According to PBE+D3, trigonal Se (P3221) has a volume of the unit cell of 77.79 Å³, a number of atoms in the cell of 3 and a volume per atom of 25.93 Å³.
At the r²SCAN level, PdCuGe (C2/m) shows a cell volume of 172.7 Å³ and a number of formula units Z of 4.
At the r²SCAN level, gamma-ZrH (P42/mmc) shows a cell volume (Z = 2) of 52.43 Å³ and a volume per atom of 13.11 Å³.
At the MACE-MPA-0 (machine-learned potential) level, rhombohedral BaTiO3 (R3m) shows a unit cell volume (hexagonal axes, 15 atoms) of 202.2 Å³ and a volume per atom of 13.48 Å³.
At the r²SCAN level, WGeSi (P4/nmm) shows a cell volume of 89.94 Å³ and a number of atoms in the cell of 6.
At the PBE+D3(BJ) level, CdHgS$_2$ (R3m) shows a cell volume V (hexagonal axes) of 307.0 Å³ and a number of atoms in the cell of 12.
According to r²SCAN, TiAg (Pmma) has a cell volume of 68.57 Å³ and a number of formula units Z of 2.
According to r2SCAN+rVV10, Rb3Ce3MgSe8 (R-3m) has a cell volume (hexagonal axes, 45 atoms) of 1465 Å³.
According to HSE06, CuPt-ordered In$_2$PAs (R3m) has a volume of the unit cell (hexagonal axes) of 324.7 Å³, a number of atoms in the cell of 12 and a volume per atom of 27.06 Å³.
According to r2SCAN+rVV10, ScPS4 (P21/c) has a unit cell volume (24 atoms) of 523.9 Å³ and a volume per atom of 21.83 Å³.
At the r²SCAN level, Ta2GeC (P63/mmc) shows a volume of the conventional unit cell of 113.1 Å³ and a number of atoms in the cell of 8.
At the HSE06 level, Mg6Zn14MoTe3O32 (C2) shows a volume of the conventional unit cell (Z = 2) of 1247 Å³.
At the r²SCAN level, ferroelectric lithium metaniobate shows a unit cell volume (hexagonal axes) of 317.4 Å³ and a number of atoms in the cell of 30.
At the r²SCAN level, Cu$_2$GeP$_2$ (I$\bar{4}$2d) shows a volume of the unit cell of 326.9 Å³ and a number of formula units Z of 4.
According to r2SCAN+U, Ni3GeO6 (R-3) has a unit-cell volume (hexagonal axes) of 562.2 Å³ and a number of atoms in the cell of 60.
At the r²SCAN level, Bi2O3 (R-3c) shows a unit cell volume (hexagonal axes) of 484.8 Å³, a number of atoms in the cell of 30 and a volume per atom of 16.16 Å³.
At the r²SCAN level, Pd$_3$Cu$_2$ (R$\bar{3}$m) shows a volume of the conventional unit cell (hexagonal axes, 15 atoms) of 205.3 Å³.
At the LDA level, SiGe$_5$Sb$_8$ (Pm) shows a unit cell volume of 446.9 Å³ and a number of atoms in the cell of 14.
According to r²SCAN, Mg$_2$CdSe$_2$Te (Cmc2$_1$) has a conventional cell volume (Z = 4) of 700.1 Å³ and a volume per atom of 29.17 Å³.
At the HSE06 level, Rh$_2$CoAl$_2$ (I4/mmm) (remark: doubtful: the cell isn't fully relaxed) shows a unit-cell volume of 137.6 Å³ and a number of formula units Z of 2.
According to HSE06, CSi$_3$ (Pmmn) has a unit cell volume of 117.9 Å³ and a number of atoms in the cell of 8.
According to GGA-PBEsol, Al$_2$B$_3$P$_5$ (Imm2) has a cell volume V (Z = 2) of 292.4 Å³ and a volume per atom of 14.62 Å³.
At the GGA-PBEsol level, K2CrF4 (Fmmm) (remark: not the ground state) shows a volume of the conventional unit cell of 453.2 Å³ and a number of atoms in the cell of 28.
At the r²SCAN level, Nd$_5$CSe$_4$ (C2/m) shows a cell volume of 1012 Å³, a number of atoms in the cell of 40 and a volume per atom of 25.31 Å³.
According to r²SCAN, TlTe$_2$ (C2/m) has a conventional cell volume of 421.3 Å³ and a number of atoms in the cell of 12.
According to r2SCAN+U, perovskite YTiO$_3$ (Pnma) has a volume of the conventional unit cell (Z = 4) of 232.4 Å³.
At the r²SCAN level, CsMgI3 (P63/mmc) shows a unit-cell volume of 419.7 Å³ and a number of atoms in the cell of 10.
According to r2SCAN+rVV10, InSnBSe$_5$ (P3) has a cell volume (48 atoms) of 1144 Å³.
According to HSE06+D3, C$_4$H$_{20}$Al$_4$Cl$_2$P$_2$O$_6$ (P$\bar{1}$) has a unit-cell volume of 420.2 Å³, a number of atoms in the cell of 38 and a volume per atom of 11.06 Å³.
According to r2SCAN+SOC, MgZrAuAg (F$\bar{4}$3m) has a conventional cell volume of 298.9 Å³ and a number of atoms in the cell of 16.
According to r2SCAN+rVV10, Cd$_3$Se$_4$ (P$\bar{4}$2$_1$m) has a unit-cell volume (14 atoms) of 371.3 Å³.
According to r2SCAN+D3, Cd4As2Br3 (Pa-3) has a unit cell volume of 2017 Å³, a number of atoms in the cell of 72 and a volume per atom of 28.01 Å³.